Simulation summary

Task: estimate the HSE06 result for the (11-20) surface of MgHfO3 (space group R3c) (ending in half a plane of O over O, half a plane of O and Mg2Hf2, from the bulk band edges).
Answer: surface EA 1.33 eV